Simulation summary

crystal & symmetry & theory & relative increase in electrical resistivity with temperature at 300 K [% per K] & electrical resistivity at 77 K [micro-ohm cm] & ρ$_{wire}$ (8 nm, 300 K, best of three axes) [micro-ohm cm] & current-weighted electron mean free path at 300 K [nm] & transport relaxation time τ$_{tr}$ (Drude model, 300 K) [fs] & electronic heat conductivity λ$_e$ at 300 K by the Wiedemann–Franz–Lorenz law [W/(m K)] \\
\hline
hexagonal In$_3$Pt$_2$PdY$_3$ & P$\bar{6}$2m, hexagonal & DFT (r2SCAN) & 0.35 & 7.6 & 26 & 5.1 & 7.6 & 18 \\
monoclinic ordered W$_{0.25}$Mo$_{0.75}$ & P2/m, monoclinic & DFT (r2SCAN) & 0.38 & 0.62 & 11 & 14 & 13 & 130 \\